First-principles data

Calculations on CaHo2Zn3 (space group P4/mmm) with r2SCAN yield a density of 6.92 g/cm^3, an energy above the convex hull of competing phases of 7 meV atom⁻¹ and a total DOS at the Fermi energy of 0.68 per eV per atom.
With r2SCAN+rVV10, we obtain for CsSrNbSe4 (space group P21/m) an abs(CQ) for Sr of 28.1 MHz, a highest ν_NQR(Sr) of 4.59 MHz, an electric field gradient Vzz at Nb of -3.10 ×10²¹ V/m², a (Vxx − Vyy)/Vzz at the Nb site of 0.65, an abs(CQ) for Nb of 24.0 MHz and a highest ν_NQR(Nb) of 3.86 MHz.
With PET-MAD-S 1.6+D3(BJ) (machine-learned potential), we obtain for monoclinic RbClF2 (space group C2/m, #12) a formation energy from the elements of -1.9 eV per atom.
Calculations on GePdNi2Si2 (space group P4mm) (on the lattice of PtPdNi2Si2) with WC yield a density of states within about 0.2 eV of the Fermi energy of 0.433 states/eV per atom.
Calculations on tetragonal Ba2Au4Ge3Sb (space group P-4m2, #115) with r2SCAN yield a n(Ba 5p) per atom summed over filled states of 6.0, an occupied Ba 5p band centre relative to EF of -13.53 eV, a n(Au 5d) per atom summed over filled states of 9.6, an occupied Au 5d band centre relative to EF of -4.85 eV, a n(Ge 4s) per atom summed over filled states of 1.7 and an occupied Ge 4s band centre relative to EF of -8.29 eV.
With r2SCAN+rVV10, we obtain for Y2AlTe (space group Cmcm) a wavelength of the dip in reflectivity of 400 nm and a reflectivity at the dip of 28 %.
With r2SCAN + SOC, we obtain for triclinic Sb3SeS3 (space group P-1, #2) (remark: The undoped crystal's own electrons and holes change the coefficient by 10 μV/K or more up to 10²¹ per cm³ at 300 K, up to 10²¹ at 600 K and up to 10²¹ at 900 K, and the second set's often at heavier doping and lower temperature too. Those values, of which some even have their sign reversed, hang on the overlap, and on giving electrons and holes the same relaxation time. r2SCAN can close a real gap. HSE06 gives these bands no gap) an intrinsic thermopower along the third most conductive direction at 300 K of 23 μV/K, an intrinsic thermopower along the third most conductive direction at 600 K of 40 μV/K and an intrinsic thermopower along the third most conductive direction at 900 K of 47 μV/K.
Calculations on neutral V_W in hexagonal WCo3 (space group P-6m2, #187) (at the W-rich extreme) with r2SCAN yield a formation energy of the unrelaxed defect of 1.00 eV and a ΔM_net of 0.0 μ_B.